Computed values

When Cs<sub>2</sub>K<sub>2</sub>B<sub>10</sub>O<sub>17</sub> (C2/c) is calculated with r²SCAN, the per-atom electron population of the occupied Cs(5p) states is 5.9, the VBM-referenced center of mass of the occupied Cs 5p partial DOS is -6.67 eV, the per-atom electron population of the occupied K(3p) states is 6.0, the VBM-referenced center of mass of the occupied K 3p partial DOS is -11.09 eV, the per-atom electron population of the occupied B(2p) states is 1.1 and the VBM-referenced center of mass of the occupied B 2p partial DOS is -5.22 eV.

When barium substituting for calcium (BaCa) in CaLaPd<sub>5</sub>P<sub>2</sub> (P4/mmm) (sublattice concentration 1/4) is calculated with r²SCAN+SOC, the DOS within ~0.4 eV of E<sub>F</sub> is 0.257 states/eV per atom.

We ran r²SCAN+rVV10 on tetragonal NiF<sub>2</sub>(100) grown on TiO<sub>2</sub>(101) (I4<sub>1</sub>/amd) and found that its interfacial work of separation is 0.85 J/m², its shortest interatomic distance across the interface is 1.91 Å and its interfacial dipole energy is 0.44 eV.

When Y<sub>3</sub>ScS<sub>6</sub> (P2<sub>1</sub>/m) is calculated with r²SCAN, the Y root mean square displacement (1D RMSD) at 298 K is 0.084 Å, the Sc root mean square displacement (1D RMSD) at 298 K is 0.088 Å and the S root mean square displacement (1D RMSD) at 298 K is 0.085 Å.

We ran TASK on ScAlCTe (P41) and found that its calculated difference between the minimum direct gap and the fundamental gap with the TASK functional is 0.22 eV.

When 10H-zinc sulphide is calculated with r²SCAN, static, by perturbation theory, the max. static d<sub>eff</sub> (all polarizations parallel) is 11.52 pm/V and the powder average of the second-order non-linear coefficient d at zero frequency is 6.08 pm/V.

We ran PBEsol on arsenic substituting for selenium (AsSe) (site 2 of 3) in ordered BaSe<sub>1.5</sub>S<sub>0.5</sub> (P1) (sublattice concentration 1/18) and found that its substitution energy is 1.32 eV.

Experimentally, NiSi (Pnma) has a Young's modulus of 132 GPa (average in polycrystalline thin film). When nickel monosilicide (P6/mmm) is calculated with r²SCAN, the modulus of rigidity is 90 GPa and the Young's modulus of elasticity is 232 GPa.

When Sc vacancy in ScPSe3S (P-1) is calculated with r²SCAN+rVV10 with HSE06 band edges, the ZPL energy for electron capture by the 0 charge state is 1.18 eV, the lattice relaxation energy for electron capture by the 0 charge state is 0.58 eV, the luminescence band maximum for radiative capture of an electron by the defect with charge 0 is 0.60 eV and the emission linewidth at room temperature for electron capture by the 0 charge state is 0.42 eV.

We ran r²SCAN+rVV10 on Y<sub>6</sub>PtTe<sub>5</sub> (C2/m) and found that its DOS at the Fermi level is 0.23 per eV per atom.

In the lab, Pt (Fm-3m) shows an electron–phonon coupling constant of 0.6 (empirical, from tunnelling, Tc and specific heat). When fcc platinum is calculated with PBEsol, the electron-phonon coupling strength λ is 0.529 and the electron MFP at room temperature is 5.940 nm.

We ran r²SCAN on NdAuAs2 (Pnma) and found that its reflectivity (450 nm) is 50 %, its reflectivity (550 nm) is 51 %, its reflectivity (633 nm) is 49 % and its reflectivity (650 nm) is 49 %.

When Tl<sub>4</sub>Sb<sub>2</sub>S<sub>5</sub> (Cm) is calculated with r²SCAN+rVV10, the average Bader volume of Tl is 28.9 Å^3, the average Bader volume of Sb is 25.2 Å^3 and the average Bader volume of S is 28.9 Å^3.

When YAuOS (Cmme) is calculated with PBEsol (remark: without LO-TO splitting), the highest Γ-point phonon frequency is 498 cm⁻¹.

We ran r²SCAN on SrTe (P63/mmc) (+1.2% uniaxial strain along [11-20]) and found that its E<sub>strain</sub> is 0.717 meV/atom and its σ<sub>uniaxial</sub> (tensile > 0) is 0.528 GPa.

We ran strained cells' levels (r²SCAN, without spin-orbit coupling) on ordered Sn<sub>0.5</sub>Ge<sub>0.5</sub>O<sub>2</sub> (Cmmm) and found that its electron DP constant is 11.7 eV.